First-principles data

DFT-r2SCAN predicts that hafnium nickel arsenide (Hf3Ni3As4) [I-43d] has a constant-volume heat capacity at 50 K of 66 J/(mol K), a constant-volume heat capacity at 100 K of 153 J/(mol K), a constant-volume heat capacity at 200 K of 217 J/(mol K), a constant-volume heat capacity at 298 K of 234 J/(mol K), a constant-volume heat capacity at 600 K of 245 J/(mol K) and a constant-volume heat capacity at 1000 K of 248 J/(mol K). r2SCAN+U gives ZnFe2F6 [P42/mnm] a constant-volume heat capacity at 50 K of 34.2 J/(mol K), a constant-volume heat capacity at 100 K of 96.3 J/(mol K), a constant-volume heat capacity at 200 K of 166.5 J/(mol K), a constant-volume heat capacity at 298 K of 194.4 J/(mol K), a constant-volume heat capacity at 600 K of 216.0 J/(mol K) and a constant-volume heat capacity at 1000 K of 221.4 J/(mol K). PBEsol+DMFT predicts that RuAuP [F-43m] has an electronic heat capacity coefficient of 4.137 mJ/(mol K²). PBEsol+DMFT predicts that W6CoPtNi4 [Amm2] (on the lattice of Fe6CoPtNi4) has an electronic heat capacity coefficient of 19.46 mJ/(mol K²).